Computed values

| Compound | Space group | Theory | ΔE<sub>f</sub> [eV/atom] |
|---|---|---|---|
| Mg<sub>2</sub>HgTe<sub>3</sub> | Imm2 | r²SCAN+rVV10 | -0.73 |